| compound | symmetry | case | measured | method | remark | result |
|---|---|---|---|---|---|---|
| bcc Fe | Im-3m | - | bulk modulus 168.3 GPa (isothermal) | revPBE+D3 | - | incompressibility 212 GPa |
| Pt2Ga5 | #166 | - | - | r2SCAN meta-GGA | - | density 9.871 g/cc; mean nearest-neighbour (NN) spacing 2.544 angstrom; lattice parameter a 4.071 angstrom; c lattice constant 25.98 angstrom; mean distance between the Ga site and its first-shell neighbors 2.742 angstrom |
| Be4ZrN4 | I4/m | - | - | r2SCAN meta-GGA | - | density 4.28 g/cc; decomposition energy (negative if stable) 149 meV per atom; crystal binding energy relative to isolated atoms 5.67 eV per atom; Fermi-level density of states 0.02 per eV per atom |
| NaY(PO4)F | #12 | - | - | r2SCAN meta-GGA | - | incompressibility 114 GPa |
| Y6BTe5 | #12 | - | - | r2SCAN+rVV10 | - | volume per atom 27.6 Å³ per atom |
| Zn2Sc2O5 | #160 | - | - | r2SCAN meta-GGA | signs depend on the cell's orientation | lattice contribution to the linear electro-optic coefficient r22 0.41 pm/V; lattice contribution to the linear electro-optic coefficient r33 0.30 pm/V; lattice contribution to the linear electro-optic coefficient r51 -0.10 pm/V; lattice contribution to the linear electro-optic coefficient r13 -0.08 pm/V |
| SrLa2SnC | #123 | - | - | r2SCAN meta-GGA | - | interband ε2 averaged over 800–2500 nm 16 |
| Y5Si3 in contact with 4H-SiC (000-1) | - | - | - | r2SCAN with HSE06 band edges | this method failed its lab check | n-SBH 2.67 eV; p-SBH 0.46 eV |
| LaScHfPt2 | I-4m2 | - | - | r2SCAN meta-GGA | - | density of states at the Fermi level with spin-orbit coupling 0.80 per eV per atom; atomisation energy per atom including spin-orbit effects 5.89 eV per atom |
| LaPtZn | #189 | - | - | r2SCAN meta-GGA | - | ε2 at 3 eV excluding the intraband (Drude) term 8.1; ε2 at 5 eV excluding the intraband (Drude) term 8.2 |
| K2Cu2MnTe4 | C2/m | - | - | r2SCAN + spin-orbit coupling | - | anisotropy constant K 2.44 MJ/m³; magnetic anisotropy energy (MAE) 3.7 meV per magnetic atom; total spin magnetisation (μ₀M_spin) 0.18 T |
| Ti3VRu4 | #229 | - | - | DFT (PBEsol) | - | volume per atom 13.8 Å³ per atom |
| Mg2GaVO6 | #146 | - | - | r2SCAN meta-GGA | signs depend on the cell's orientation | lattice contribution to the linear electro-optic coefficient r33 24.9 pm/V; lattice contribution to the linear electro-optic coefficient r13 12.9 pm/V; lattice contribution to the linear electro-optic coefficient r51 4.88 pm/V; lattice contribution to the linear electro-optic coefficient r22 0.87 pm/V; lattice contribution to the linear electro-optic coefficient r41 -0.10 pm/V; lattice contribution to the linear electro-optic coefficient r11 -0.07 pm/V |
| C22H24S2 | #2 | - | - | r2SCAN+rVV10 | - | avg. Bader charge (C) -0.03 e; avg. Bader charge (H) 0.01 e; avg. Bader charge (S) 0.21 e |
| Li2TaNbO6 | #146 | n-type conduction | - | PBEsol on HSE06 bands + spin-orbit coupling | The mobility isn't shown to be converged with the carriers' mesh of wavevectors; The conductivity mass isn't shown to be converged with the carriers' mesh of wavevectors | phonon cutoff energy 109 meV |
| Ba2ZnPuS5 | #36 | - | - | r2SCAN+rVV10 | - | Pu-projected spin moment magnitude from a calculation with spin-orbit coupling 3.80 μB; net spin moment μS from a spin-orbit calculation 3.86 μB per formula unit |